Formula & Space group & System & Functional & Remark & Result \\
\hline
tetragonal cesium mercury sulfide (Cs$_{2}$Hg$_{6}$S$_{7}$) & P4$_{2}$nm & - & HSE06, corrected for spin-orbit coupling & - & formation energy -0.53 eV per atom \\
trigonal FrScSe$_{2}$O$_{8}$ & P$\bar{3}$ & O monovacancy, 2d position, fractional coordinates 1/3, 2/3, 0.13 & r2SCAN with HSE06 band edges & further charges may be stable & unpaired electrons (charge +2) 0.00; unpaired electrons (charge +1) 1; unpaired electrons (charge 0) 0.00 \\
NiV(BO3)2 & P-1 & - & r2SCAN+U & - & energy above hull 14 meV/atom; density 4.30 g/cm³ \\
orthorhombic Nb$_{3}$RuPt$_{2}$ intermetallic & Pmma & ruthenium-99 Mössbauer spectra & r²SCAN & - & isomer shift against Ru metal (Ru) 0.08 mm/s; quadrupole coupling (Ru) -0.48 mm/s; field gradient Vzz (Ru) -6.14 ×10²¹ V/m²; field gradient's asymmetry (Ru) 0.25 \\
monoclinic B$_{4}$C & Cm & F substitutional on C, site at 0.82 0 0.7, multiplicity 2, Wyckoff letter a & r2SCAN with HSE06 band edges & further charges may be stable & transition level above valence band (+3/+1) 0.07 eV; transition level below conduction band (+3/+1) 3.73 eV; transition level above valence band (+1/-1) 1.84 eV; transition level below conduction band (+1/-1) 1.96 eV \\
tetragonal Lu$_{2}$PBi & P4/nmm & - & r²SCAN & - & calculated band gap 0.00 eV \\
monoclinic MnGeSe$_{4}$ & C2/m & - & PBEsol & - & density of states within about 0.2 eV of the Fermi level 0.336 states/eV per atom; spin polarisation near the Fermi level 5.42 %; largest spin moment on one atom 3.248 μB \\
rhombohedral strontium hafnium phosphide (SrHfP$_{2}$) & R$\bar{3}$m & - & HSE06 & - & density of states within about 0.2 eV of the Fermi level 0.069 states/eV per atom \\
cubic MgHfIrAl intermetallic & F$\bar{4}$3m & - & PBEsol & - & mean electron effective mass 1.21 electron masses \\
monoclinic manganese fluoride (Mn$_{2}$F$_{7}$) & C2/c & - & r2SCAN+U+rVV10 & - & volume 12.4 Å³ per atom \\
rhombohedral cobalt manganese titanium oxide (CoMn$_{2}$TiO$_{6}$) & R3 & T = 300 K & r2SCAN+U & - & lattice thermal conductivity (a) 9.0 W/(m K); lattice thermal conductivity (b) 9.0 W/(m K); lattice thermal conductivity (c) 6.8 W/(m K) \\
W2MoS6 & P3m1 & - & r2SCAN and r2SCAN+rVV10 & signs depend on the cell's orientation & ions' part of the Pockels coefficient (r51) -0.01 pm/V; ions' part of the Pockels coefficient (r22) 0.04 pm/V; ions' part of the Pockels coefficient (r33) -0.01 pm/V; ions' part of the Pockels coefficient (r13) 0.00 pm/V \\
CeI2F & P63/mmc & - & r2SCAN+rVV10 & - & electrons per atom (filled shells, F 2p) 5.5; band centre from the valence band top (filled shells, F 2p) -6.17 eV \\
tetragonal Zr$_{2}$La$_{2}$O$_{5}$Te$_{2}$ & I4/mmm & under an applied pressure of 6 GPa & PET-MAD-S 1.6 (machine-learned potential) & - & lowest optical phonon at the zone centre (negative if imaginary) 43.65 cm⁻¹ \\
tetragonal Co$_{2}$Fe$_{4}$GeSi & P$\bar{4}$m2 & - & r²SCAN & - & elastic constant (C11) 354 GPa; elastic constant (C12) 56.4 GPa; elastic constant (C13) 166 GPa; elastic constant (C33) 255 GPa; elastic constant (C44) 151 GPa; elastic constant (C66) 41.4 GPa \\
Ta4ZnGe & P4/mcc & - & r²SCAN & - & elastic constant (C11) 346 GPa; elastic constant (C12) 149 GPa; elastic constant (C13) 132 GPa; elastic constant (C33) 354 GPa; elastic constant (C44) 149 GPa; elastic constant (C66) 126 GPa \\